CsSnFBr₂ (P2₁/m) was studied in HSE06, where its unit cell volume equals 331.1 Å³, its number of formula units Z equals 2 and its volume per atom equals 33.11 Å³. Within r2SCAN0, BaSrCuSi2O7 (P21) is found to have a unit cell volume (Z = 2) of 344.4 Å³ and a volume per atom of 14.35 Å³. ZrSnSe₄ (Imma) was studied in PBE, where its unit cell volume equals 665.7 Å³ and its number of formula units Z equals 4. AgZn₂MnSe₄ (I4̄2m) was studied in r2SCAN, where its unit cell volume (16 atoms) equals 381.6 Å³.